First-principles data

Task: estimate the r2SCAN result for Au9Cu2Ca3 (No. 71).
Answer: mean Bader basin volume (Ca) 13.6 Å³, mean Bader basin volume (Cu) 13.4 Å³ and mean Bader basin volume (Au) 23.8 Å³

Task: estimate the r2SCAN result for Mg5Ta3N8 (R-3m).
Answer: formation energy -1.30 eV/atom